DFT results

* L12 YAl3 (space group Pm-3m): PET-MAD-S 1.6 (machine-learned potential) bulk modulus 70 GPa
* Na4H3F (space group Pm-3m): PET-OMAD-S (machine-learned potential) bulk modulus 29 GPa
* Ta3Nb4V (space group Im-3m): r2SCAN bulk modulus 178 GPa
* ilmenite LiNbO3: PBEsol bulk modulus 89 GPa; vs experimental value: LiNbO3 (R3c): bulk modulus 112 GPa
* ω-Ti, at 12 gigapascals: PBEsol bulk modulus 160 GPa; vs experimental value: Ti (ω, P6/mmm) at ambient pressure: bulk modulus 138 GPa
* Sr2Sn (space group Fm-3m): r2SCAN+rVV10 bulk modulus 28 GPa
* CdCS3 (space group R-3c): PBEsol bulk modulus 55 GPa
* LiB2PS2 (space group I-4m2): r2SCAN+rVV10 bulk modulus 96 GPa